Y2Rh2Zn in Immm, no. 71 by r2SCAN meta-GGA → wavelength of the dip in reflectivity 480 nm, R_min at the reflectivity dip 44 %
UFe2Ni in P4/mmm by r2SCAN meta-GGA → wavelength of the dip in reflectivity 450 nm, R_min at the reflectivity dip 51 %